Calculated properties

1. Ba4GeAs4 (space group P-43n, No. 218): r²SCAN+rVV10 shifted to the HSE06 gap direct optical absorption coefficient α at λ = 589 nm 16 per μm, maximum theoretical PV efficiency for a 0.5-micrometer-thick absorber (direct absorption only) 30.4 %